First-principles data

DFT-r2SCAN run on CaLaNi2Si4 (#38), at a pressure of 2 GPa finished: longest Si–neighbour distance in the first coordination sphere = 2.411 Å, ΔV/V = -1.804 %
DFT-r2SCAN run on ZrPdSi (#62), at a pressure of 6 GPa finished: longest Si–neighbour distance in the first coordination sphere = 2.804 Å, ΔV/V = -3.213 %